Task: estimate the r²SCAN result for NaLiZnH4 (space group Cmcm).
Answer: hole mass (along a) 1.2 m_e, hole mass (along c) 1.2 m_e and hole mass (along b) 1.9 m_e